First-principles data

BEEF-vdW run on tungsten digermanide (WGe2) (I4/mmm), [100] axis strained uniaxially by +1.5% finished: volume = 15.6 Å³ per atom